Computed values

With r2SCAN+rVV10, we obtain for Cs2SnI2Br4 (space group I4/mmm) a NN Sn–Br separation of 2.64 Å, a NN Sn–I separation of 2.84 Å and a NN Cs–Br separation of 3.90 Å.